First-principles data

LiYMo2O8 (P-1)
functional: HSE06
unit cell volume: 315.4 Å³
number of atoms in the cell: 24

Cd6SnSiNF (F-43m)
functional: HISS
unit cell volume (Z = 4): 796.3 Å³
volume per atom: 19.91 Å³

MnPtPd2Co4 (Pmmm)
functional: PBE
unit cell volume (Z = 1): 104.8 Å³

La6As3P2S (C2/m)
functional: r2SCAN+rVV10
unit cell volume: 675.1 Å³
number of atoms in the cell: 24

rhombohedral CuScTe2 (#160)
functional: r2SCAN+rVV10
unit cell volume (hexagonal axes): 312.1 Å³
number of atoms in the cell: 12

monoclinic GdWB3 (#11)
functional: PBE
unit cell volume: 116.6 Å³
number of atoms in the cell: 10

ZnGe2O5 (P-1)
functional: r2SCAN
unit cell volume (Z = 2): 167.0 Å³

orthorhombic MgRuGa (#47)
functional: SCAN
unit cell volume (Z = 1): 53.19 Å³